We ran DFT-PBEsol on A15 Nb3Pt [Pm-3n] and found that its conventional cell volume is 134.8 Å³, its number of formula units Z is 2 and its volume per atom is 16.85 Å³.